We ran r2SCAN on SrP (Fm-3m) and found that its conventional cell volume (8 atoms) is 239.0 Å³.

We ran r2SCAN on Lu2S2Te (Immm) and found that its conventional cell volume (10 atoms) is 282.6 Å³.

When TaNbAu8 (Cmmm) is calculated with LDA, the conventional cell volume is 333.7 Å³ and the number of formula units Z is 2.

When In2PI (P-6m2) is calculated with LDA, the conventional cell volume is 277.7 Å³ and the number of formula units Z is 2.

We ran PBE+D3(BJ) on In2Si2O7 (C2/m) and found that its conventional cell volume (22 atoms) is 270.4 Å³.

We ran vdW-DF3-opt1 on Nb11Ru (Immm) and found that its conventional cell volume (24 atoms) is 412.5 Å³.

When GdSnN (P4/nmm) is calculated with PBEsol, the conventional cell volume (Z = 2) is 127.2 Å³ and the volume per atom is 21.20 Å³.

When Al3N2As (I-4m2) is calculated with PET-OMAD-S (machine-learned potential), the conventional cell volume (12 atoms) is 164.7 Å³.

We ran r2SCAN on Hf5Pb2B8 (C2/m) and found that its conventional cell volume (Z = 2) is 396.9 Å³.

When Au4In7Cu (P-43m) is calculated with r²SCAN+SOC, the conventional cell volume is 269.5 Å³ and the number of formula units Z is 1.

We ran HSE06 on MoSbF6 (R-3) (remark: doubtful: it relaxed to a cell whose proportions differ from the given one's by over 8%) and found that its conventional cell volume (hexagonal axes, 24 atoms) is 438.5 Å³.

When perovskite KCoF3 (Pm-3m) is calculated with PBEsol, the conventional cell volume is 65.67 Å³, the number of formula units Z is 1 and the volume per atom is 13.13 Å³.

We ran r2SCAN on CeSi (P4/mmm) and found that its conventional cell volume (2 atoms) is 45.82 Å³ and its volume per atom is 22.91 Å³.

We ran vdW-DF-cx on chalcopyrite CdSiAs2 (I-42d) and found that its conventional cell volume (Z = 4) is 390.6 Å³ and its volume per atom is 24.41 Å³.

We ran EAM (force field) on MoNi6Al (P4/mmm) and found that its conventional cell volume (Z = 1) is 95.44 Å³.

When TiWAl4 (F-43m) is calculated with MACE-MPA-0 (machine-learned potential), the conventional cell volume is 363.1 Å³ and the number of formula units Z is 4.

When ScAuGe (P63mc) is calculated with r2SCAN, the conventional cell volume (6 atoms) is 111.9 Å³ and the volume per atom is 18.65 Å³.

When β-O is calculated with LDA, the conventional cell volume (hexagonal axes, 6 atoms) is 84.06 Å³.

When SrS3 (P-421m) is calculated with CAM-B3LYP, the conventional cell volume (Z = 2) is 185.9 Å³.

When CrAuAl2 (Pmmn) is calculated with r2SCAN, the conventional cell volume is 1200 Å³ and the number of formula units Z is 18.

We ran vdW-DF3-opt2 on Y2RhSi (Amm2) and found that its conventional cell volume (Z = 2) is 171.8 Å³.

We ran PET-MAD-S 1.6 (machine-learned potential) on HfNb2N (P4/nmm) and found that its conventional cell volume (8 atoms) is 119.8 Å³.

We ran PBE on MgHf2N2Se2 (R-3m) and found that its conventional cell volume (hexagonal axes) is 347.3 Å³ and its number of atoms in the cell is 21.

We ran r²SCAN+rVV10 on wurtzite-derived Zn2SbN3 (Cmc21) and found that its conventional cell volume (Z = 4) is 306.7 Å³.